Within DFT-HSE06, a carbon dopant on an oxygen site adjacent to an oxygen monovacancy in m-ZrO2 (remark: C_O–v_O(+8) is lower with its parts further apart; the host may rearrange around C_O–v_O(+8); C_O–v_O(+8) may not be converged; C_O(+6) may not be converged) is found to have an association energy for (C_O-V_O)⁺⁸ formed from C_O⁺⁶ + V_O⁺² (positive if bound) of -2.09 eV. Within DFT-r2SCAN, SrTiRhP2 (I-4m2, #119) is found to have a mean Bader atomic volume of strontium of 19.0 Å3, a mean Bader atomic volume of titanium of 10.0 Å3, a mean Bader atomic volume of rhodium of 19.7 Å3 and a mean Bader atomic volume of phosphorus of 24.2 Å3. Ca2CoNbO6 (P2_1/c, #14) (at a temperature of 300 K) was studied in r2SCAN+U, where its frequency at 50% cumulative lattice thermal conductivity equals 80 1/cm and its frequency at 90% cumulative lattice thermal conductivity equals 253 1/cm. FeAlTiO5 (Cmc21) was studied in r2SCAN+U, where its incompressibility equals 201 GPa. Within r2SCAN+rVV10, defect chalcopyrite HgIn2Te4 (I-4) (at 300 K) is found to have a lattice contribution to the thermal conductivity along a within one grain of size 100 nm of 0.97 W/m-K, a lattice thermal conductivity along the b axis within a single 100 nm grain of 0.97 W/m-K and a c-axis κ_ph within one 100 nm crystallite of 0.85 W/m-K. Within r2SCAN and r2SCAN+rVV10, ordered MgTe0.8S0.2 (I-4m2, #119) (remark: signs depend on the cell's orientation) is found to have an ionic contribution to the electro-optic coefficient r13 of -0.46 pm/V and an ionic contribution to the electro-optic coefficient r51 of -0.54 pm/V. Within DFT-r2SCAN, MgSn2O3 (Pnma, #62) is found to have a hole mass parallel to the c-axis of 0.33 m_0, a m_h* (∥ a) of 0.87 m_0 and an effective mass of holes in the b direction of 3.1 m_0. TiNbS4 (P2/m, #10) was studied in r2SCAN+rVV10, where its volume per atom equals 20 Å³/atom. Within DFT-PBEsol, the (100) surface of HgGeSe (P21/m) (3.9 Å film) is found to have a surface energy of 0.2 J/m2. Within r2SCAN+U, NaUSiO5 (C2/c, #15) is found to have a magnitude of the U spin magnetic moment with spin-orbit coupling of 0.83 μB. Within r2SCAN+rVV10, amorphous Ti72Nb28 oxide (remark: a learned potential made the glass) is found to have a minimum thermal conductivity at 300 K (Cahill-Pohl model) of 1.1 W/m-K, a Cahill minimum lattice thermal conductivity κ_min at high temperature of 1.3 W/m-K, a longitudinal sound speed c_L of 5.79 km/s and a transverse speed of sound of 3.09 km/s. CaMgAu5 (I-4m2, #119) was studied in DFT-r2SCAN, where its electron–phonon mass-enhancement parameter λ equals 0.39, its percentage of the electron-phonon coupling constant λ from the three lowest branches equals 33 %, its superconducting transition temperature equals 0.12 K, its anisotropic T_c equals 0.16 K, its Tc (McMillan) equals 0.14 K and its Allen-Dynes superconducting critical temperature equals 0.14 K. Within DFT-r2SCAN, KAsF4 (C2, #5) (remark: without LO-TO splitting) is found to have an ω_max(Γ) of 619 1/cm. Within r2SCAN + spin-orbit coupling, Hf2Ni2GaSb (I-42d, #122) (remark: The undoped crystal's own electrons and holes change the coefficient by 10 μV/K or more up to 10¹⁹ per cm³ at 600 K and up to 10²⁰ at 900 K, and the second set's often at heavier doping and lower temperature too. Those values, of which some even have their sign reversed, hang on the gap, and on giving electrons and holes the same relaxation time. HSE06 gives these bands a gap of 0.50 eV) is found to have a σ_aa/τ at zero doping and T = 300 K of 0.00012 ×10¹⁸ per Ω m s, a σ_aa/τ at zero doping and T = 600 K of 0.067 ×10¹⁸ per Ω m s, a σ_aa/τ at zero doping and T = 900 K of 0.73 ×10¹⁸ per Ω m s, an intrinsic c-axis conductivity normalised by the relaxation time τ at 300 K of 8e-05 ×10¹⁸ per Ω m s, an intrinsic c-axis conductivity normalised by the relaxation time τ at 600 K of 0.056 ×10¹⁸ per Ω m s and an intrinsic c-axis conductivity normalised by the relaxation time τ at 900 K of 0.63 ×10¹⁸ per Ω m s. TaNbAsP (Pc, #7) (under biaxial strain of +1% in the (010) plane) was studied in DFT-r2SCAN, where its lattice parameter a equals 4.850 Å, its b lattice parameter equals 4.774 Å, its c-axis length equals 6.326 Å, its theoretical density equals 9.318 g/cm3, its mean NN distance equals 2.567 Å and its shortest P–neighbor distance in the first coordination shell equals 2.558 Å. Within DFT-r2SCAN, ψ-Au3In2 (remark: elastically unstable) is found to have an elastic stiffness constant C11 of 111 GPa, an elastic stiffness constant C12 of 104 GPa, an elastic stiffness constant C13 of 66.9 GPa, an elastic stiffness constant C33 of 125 GPa, an elastic stiffness constant C44 of 26.8 GPa and an elastic stiffness constant C14 of -14.2 GPa. Ba3LaSe4 (Cmmm, #65) was studied in r2SCAN+rVV10, where its incompressibility equals 48 GPa. WRe2S2Se4 (Cm, #8) was studied in r2SCAN+D3(BJ), where its E_form equals -0.5 eV atom⁻¹. Within DFT-r2SCAN, BaInF5 (P2_1/c, #14) is found to have an In–F nearest-neighbor distance of 2.05 Å and a Ba–F nearest-neighbor distance of 2.63 Å. Within r2SCAN+rVV10, MgMn3Se4 (Pmn2_1, #31) is found to have an elastic stiffness constant C44 of 12.6 GPa, an elastic stiffness constant C55 of 12.7 GPa and an elastic stiffness constant C66 of 13.8 GPa. Within DFT-r2SCAN, V2Mo7 (P-3m1, #164) (remark: metallic, and in good metals electrons carry most of the heat) is found to have a ratio of bulk modulus to shear modulus of 2.30, a longitudinal sound velocity of 6.55 km/s, a shear-wave speed c_s of 3.44 km/s, an average sound velocity of 3.84 km/s, a Debye temperature of 463 K and a theoretical minimum κ_L of 1.2 W/m-K. Within r2SCAN+rVV10, Hf2GeTe2 (P-3c1, #165) is found to have an E_form of -0.9 eV atom⁻¹. Within DFT-PBEsol, BiGaSeO6 (P312, #149) (remark: doubtful: two programs disagree under PBEsol) is found to have an E_form of -1.2 eV atom⁻¹. Within HSE06 + spin-orbit coupling, electrons in TiRuRhAl (F-43m) is found to have a Seebeck coefficient (1e+18 cm⁻³ doping, 900 K) of 30 uV/K, a Seebeck coefficient (1e+19 cm⁻³ doping, 900 K) of -115 uV/K, a Seebeck coefficient (1e+20 cm⁻³ doping, 900 K) of -320 uV/K and a Seebeck coefficient (1e+21 cm⁻³ doping, 900 K) of -148 uV/K. InGa4N2As3 (R3m) (+2.4% uniaxial strain along [11-20]) was studied in DFT-r2SCAN, where its volume per atom equals 19 Å³/atom. NiRhO2 (Pmmm, #47) was studied in r2SCAN+U, where its Ni 3d orbital occupancy per atom equals 8.5, its nickel 3d band centre (filled states only, Fermi level at zero) equals -2.15 eV, its Rh 4d orbital occupancy per atom equals 7.6, its rhodium 4d band centre (filled states only, Fermi level at zero) equals -2.01 eV, its O 2p orbital occupancy per atom equals 4.9 and its oxygen 2p band centre (filled states only, Fermi level at zero) equals -5.36 eV. Within DFT-r2SCAN, LiMg6Ga3 (P6_3mc, #186) is found to have a theoretical density of 2.98 g/cm3, an energy above the convex hull of competing phases of 67 meV/atom, a cohesive energy E_c of 2.16 eV atom⁻¹ and a DOS at E_F of 0.35 per eV per atom. CuNiRhF6 (P4_2nm, #102) was studied in r2SCAN+U, where its energy above hull (E_hull) equals 100 meV/atom and its theoretical density equals 5.30 g/cm3. Ca2EuSbBr3 (P4/mmm) was studied in r2SCAN+rVV10 shifted to the HSE06 gap, where its refractive index extrapolated to infinite wavelength equals 2.20, its high-frequency dielectric constant equals 4.84, its n at 589 nm equals 2.12, its optical anisotropy Δn in the long-wavelength limit equals 0.064, its birefringence (λ = 589 nm) equals 0.027 and its direct absorption onset at α = 1 μm⁻¹ equals 1.64 eV. Within DFT-r2SCAN, ordered Ta1.5Nb1.5Ir (R32, #155) is found to have a CIE 1976 lightness of 84, a CIELAB red-green coordinate a* of 1, a CIELAB b* of -1 and a CIE 1976 a,b chroma of 1. Within r2SCAN+rVV10, Bi8Se7 (P-3m1, #164) is found to have an average Bi Bader charge of 0.67 e and an average Se Bader charge of -0.76 e. Within HISS, Ca2RhAgGa (Imm2) is found to have a calculated bandgap of 0.0 eV.